{"compound": "monoclinic Cs₃Pu₂ZrSe₆", "space_group": "No. 12", "method": "r²SCAN+rVV10", "mean Bader basin volume V_Bader of Cs [Å^3]": 36.7, "mean Bader basin volume V_Bader of Pu [Å^3]": 22.4, "mean Bader basin volume V_Bader of Zr [Å^3]": 14.6, "mean Bader basin volume V_Bader of Se [Å^3]": 35.6}
{"compound": "AgAl2", "space_group": "P-3m1", "method": "r2SCAN", "mean Bader basin volume V_Bader of Ag [Å^3]": 20.3, "mean Bader basin volume V_Bader of Al [Å^3]": 14.4}